Calculated properties

Calculations on Ca5GeBr12 in C2/m (at 300 K) with r2SCAN+rVV10 yield a median mean free path of heat-carrying phonons of 15 nm, a v_median of heat-carrying phonons of 1.7 km s⁻¹ and a τ_median of heat-conducting phonons of 8.4 ps.